TeCl (Cm); r2SCAN+D4; net magnetic moment 0.00 μB/formula unit
HSi2O3Br (P1); rev-vdW-DF2; net magnetic moment 0.00 μB/formula unit
K3YCl6 (Fm-3m); r2SCAN+rVV10; net magnetic moment 0.00 μB/formula unit
Cs4I3F (I-4m2); r2SCAN+rVV10; net magnetic moment 0.00 μB/formula unit